First-principles data

compound; theory; remark; per-atom formation energy [eV per atom]
a-Si21.6Mg8.2Ta7.4O48.3N14.4; r2SCAN; a learned potential made the glass; -2.434
amorphous gallium-silicon-tellurium (5 at.% Ga, 11 at.% Si and 84 at.% Te); r2SCAN+D3; a learned potential made the glass; 0.033
amorphous germanium-silicon-selenium-sulfur (30 at.% Ge, 15 at.% Si, 49.5 at.% Se and 5.5 at.% S); r2SCAN+D3; a learned potential made the glass; -0.232
a-Al-Sc-Si-O (cation ratio Al:Sc:Si = 65:29:6); r2SCAN; a learned potential made the glass; -3.269
amorphous arsenic-selenium (51 at.% As and 49 at.% Se); r2SCAN+D3; a learned potential made the glass; -0.009
a-Si27.4Ta5.6O63.7N3.4; r2SCAN; a learned potential made the glass; -2.797
amorphous Si44Y34Mg12La10 oxide; r2SCAN; a learned potential made the glass; -3.325
a-Si23Y16O43.3N17.7; r2SCAN; a learned potential made the glass; -2.705
amorphous Si39Mg37Sr24 oxynitride with 21% N; r2SCAN; a learned potential made the glass; -2.609